Computed values

With DD-r2SCANH with spin-orbit coupling, we obtain for KVMoO$_{6}$ in Cm, no. 8 a calculated band gap of 4.9 eV.